{"compound": "Na2PbAt4", "space_group": "Cmmm", "method": "r²SCAN+rVV10", "me* [mₑ]": 0.35}
{"compound": "Ca3HoSb3", "space_group": "Cc", "method": "r²SCAN+rVV10", "me* [mₑ]": 1.30}
{"compound": "K3PaSn2O6", "space_group": "P-3m1", "method": "r²SCAN", "me* [mₑ]": 2.40}
{"compound": "C7H13ClN2O5", "space_group": "P21/c", "system": "+3.6% shear strain between [001] and [010]", "method": "rVV10", "me* [mₑ]": 3.64}
{"compound": "Rb2SmAcSe4", "space_group": "P2/m", "method": "r²SCAN+rVV10", "me* [mₑ]": 0.59}
{"compound": "Fr3As2Br9", "space_group": "P-3m1", "method": "r²SCAN+rVV10", "me* [mₑ]": 0.40}
{"compound": "C2Cl4N3P", "space_group": "Cmcm", "system": "-3% uniaxial deformation along [001]", "method": "mTASK", "remark": "doubtful", "me* [mₑ]": 6.49}
{"compound": "AgBC4N4", "space_group": "P-43m", "method": "r²SCAN+D4", "me* [mₑ]": 2.57}
{"compound": "Sn2IF3", "space_group": "C2221", "method": "r²SCAN", "me* [mₑ]": 0.49}
{"compound": "CdHgZn4Se6", "space_group": "P3m1", "method": "r²SCAN", "me* [mₑ]": 0.09}
{"compound": "GeSnSeTe", "space_group": "P63mc", "method": "rev-vdW-DF2", "remark": "doubtful: the gap is so narrow that the bands may be inverted", "me* [mₑ]": 0.29}
{"compound": "CsRb2GaAs2", "space_group": "Ibam", "method": "r²SCAN+rVV10", "me* [mₑ]": 0.19}
{"compound": "Na3LaPu2Te6", "space_group": "C2/m", "method": "r²SCAN+rVV10", "me* [mₑ]": 12.00}
{"compound": "Ca(ClO2)2", "space_group": "Ccce", "method": "r²SCAN+rVV10", "me* [mₑ]": 0.76}
{"compound": "Mn(SO4)2", "space_group": "R3", "method": "r²SCAN+U", "me* [mₑ]": 2.80}
{"compound": "Lu4SiGe3O14", "space_group": "R-3m", "method": "WC", "me* [mₑ]": 0.33}
{"compound": "Na7LiTe4", "space_group": "P-43m", "method": "GGA-PBEsol", "me* [mₑ]": 0.21}
{"compound": "Na2HgMnBr6", "space_group": "R3", "method": "r²SCAN+U+rVV10", "me* [mₑ]": 0.51}
{"compound": "Rb2Nb6VCl18", "space_group": "R-3", "method": "r²SCAN+U", "me* [mₑ]": 21.00}
{"compound": "K3Y3SnS8", "space_group": "R-3m", "method": "r²SCAN+rVV10", "me* [mₑ]": 0.38}
{"compound": "Lu3PO3", "space_group": "C2/m", "method": "r²SCAN", "me* [mₑ]": 6.20}
{"compound": "BeHgSiGeAs4", "space_group": "I-4", "system": "3 + 3 superlattice", "method": "GGA-PBEsol", "remark": "doubtful", "me* [mₑ]": 0.26}
{"compound": "ZrV(PO4)3", "space_group": "R3c", "method": "r²SCAN", "me* [mₑ]": 5.30}
{"compound": "ScCuSnS3", "space_group": "Ama2", "method": "GGA-PBEsol", "me* [mₑ]": 0.52}